Computed values

formula	space group	case	method	remark	result
V3NbMn4	Pmmm	-	RPA@r²SCAN	doubtful: it includes the strain energy of another functional's geometry	formation enthalpy -0.22 eV/atom
La2ScAlO6	P21/c	Zr on La's site, in the growth that favours it most	r²SCAN with HSE06 band edges	-	E_form (EF at midgap) 0.49 eV